- Hf3Ru4Zn intermetallic in P4/mmm: DFT (r2SCAN) PDOS(EF) of hafnium 5d orbitals per eV per atom of Hf 0.28, PDOS(EF) of ruthenium 4d orbitals per eV per atom of Ru 0.41, PDOS(EF) of zinc 3d orbitals per eV per atom of Zn 0.026
- Sc3Rh5 intermetallic in Cmmm: DFT (r2SCAN) PDOS(EF) of scandium 3d orbitals per eV per atom of Sc 0.32, PDOS(EF) of rhodium 4d orbitals per eV per atom of Rh 0.78
- Cu3PdO6 (copper palladium oxide) in P2/m: DFT (r2SCAN) PDOS(EF) of copper 3d orbitals per eV per atom of Cu 0.35, PDOS(EF) of palladium 4d orbitals per eV per atom of Pd 0.089, PDOS(EF) of oxygen 2p orbitals per eV per atom of O 0.19
- V5NiRu6 in Immm: DFT (r2SCAN) PDOS(EF) of vanadium 3d orbitals per eV per atom of V 1.03, PDOS(EF) of nickel 3d orbitals per eV per atom of Ni 1.14, PDOS(EF) of ruthenium 4d orbitals per eV per atom of Ru 0.46